Computed values

When hexagonal intermetallic BaSn5 [P6/mmm, hexagonal] is calculated with B3LYP, the volume of the conventional unit cell is 193.4 Å³ and the number of formula units Z is 1.
We ran r²SCAN on rhombohedral RbBa2La5Cu10Au2 [R-3m, rhombohedral] and found that its unit cell volume (hexagonal axes, Z = 3) is 1616 Å³.
When trigonal intermetallic FePtNi2 [P3m1, trigonal] is calculated with MACE-MPA-0 (machine-learned potential), the unit cell volume (Z = 1) is 51.18 Å³ and the volume per atom is 12.79 Å³.
When monoclinic manganese phosphorus trisulfide (MnPS3) [C2/m, monoclinic] is calculated with SCAN, the unit cell volume is 421.8 Å³, the number of formula units Z is 4 and the volume per atom is 21.09 Å³.
We ran r²SCAN on tetragonal titanium beryllide (TiBe12) [I4/mmm, tetragonal] and found that its unit-cell volume is 222.8 Å³ and its number of formula units Z is 2.
When tetragonal intermetallic Au5Ag4Al [P4/mmm, tetragonal] is calculated with PET-MAD-S 1.6 (machine-learned potential), the unit cell volume is 172.6 Å³ and the number of atoms in the cell is 10.
We ran r2SCAN+rVV10 on C5H6OS2 [Pna21] and found that its cell volume (Z = 4) is 598.6 Å³.
We ran PET-MAD-S 1.6 (machine-learned potential) on tetragonal Ga2AlAs2Sb [I-4m2, tetragonal] and found that its conventional cell volume (12 atoms) is 297.4 Å³ and its volume per atom is 24.78 Å³.
When tetragonal ScAlN2 (scandium aluminum nitride) [P4/mmm, tetragonal] is calculated with r²SCAN, the cell volume V is 40.21 Å³ and the number of formula units Z is 1.
When tetragonal intermetallic Pd9Pt2Bi [P4/mmm, tetragonal] is calculated with r²SCAN, the unit cell volume (12 atoms) is 188.5 Å³.
We ran GGA-PBEsol on orthorhombic LiAgIn2Se4 (lithium silver indium selenide) [Ama2, orthorhombic] and found that its cell volume (Z = 4) is 854.1 Å³.
We ran DFT-LDA on monoclinic Na2ScAsS4 [P2/m, monoclinic] and found that its volume of the conventional unit cell (8 atoms) is 152.5 Å³.
When monoclinic Rb2CaUTe4 (rubidium calcium uranium telluride) [P2/m, monoclinic] is calculated with r2SCAN+rVV10, the conventional cell volume is 304.0 Å³ and the number of atoms in the cell is 8.
When monoclinic CaB3O3(OH)5·4H2O [P21/c, monoclinic] is calculated with BEEF-vdW, the volume of the unit cell (Z = 4) is 1066 Å³.
We ran PET-OMAD-S (machine-learned potential) on tetragonal bismuth (Bi) [I41/amd, tetragonal] and found that its volume of the conventional unit cell (4 atoms) is 129.3 Å³.
We ran GGA-PBEsol on alpha-tantalum and found that its cell volume (2 atoms) is 35.38 Å³.